At the PBE0@PBE level, a sheet of ordered In0.5Ga0.5Se (strained +0.75% along both in-plane axes) shows a theoretical smallest direct gap of 2.849 eV.